[r²SCAN shifted to the HSE06 gap] NbIrCuAl (F-43m): α at 589 nm (direct transitions only) = 45 per μm, maximum theoretical PV efficiency for a 0.5-micrometer-thick absorber (direct absorption only) = 5.9 %
[r²SCAN shifted to the HSE06 gap] Ca3ZnPu2N6 (C2/m): α at 589 nm (direct transitions only) = 0.00 per μm
[r²SCAN+rVV10 shifted to the HSE06 gap] vacancy-ordered double perovskite Rb2PtBr6: α at 589 nm (direct transitions only) = 0.00 per μm, maximum theoretical PV efficiency for a 0.5-micrometer-thick absorber (direct absorption only) = 7.5 %
[r²SCAN+rVV10 shifted to the HSE06 gap] La7HgBr12 (R-3): α at 589 nm (direct transitions only) = 11 per μm, maximum theoretical PV efficiency for a 0.5-micrometer-thick absorber (direct absorption only) = 0.5 %
[r²SCAN shifted to the HSE06 gap] Li3UN3 (Pm-3m): α at 589 nm (direct transitions only) = 0.021 per μm, maximum theoretical PV efficiency for a 0.5-micrometer-thick absorber (direct absorption only) = 5.4 %
[r²SCAN+rVV10 shifted to the HSE06 gap] Cs2AgAsI6 (Fm-3m): α at 589 nm (direct transitions only) = 20 per μm, maximum theoretical PV efficiency for a 0.5-micrometer-thick absorber (direct absorption only) = 8.6 %
[r²SCAN shifted to the HSE06 gap] Ag3AuSe2 (I4_132): α at 589 nm (direct transitions only) = 22 per μm, maximum theoretical PV efficiency for a 0.5-micrometer-thick absorber (direct absorption only) = 26.6 %
[r²SCAN shifted to the HSE06 gap] Mg6Sb2PN (Fm-3m): α at 589 nm (direct transitions only) = 8.4 per μm, maximum theoretical PV efficiency for a 0.5-micrometer-thick absorber (direct absorption only) = 32.2 %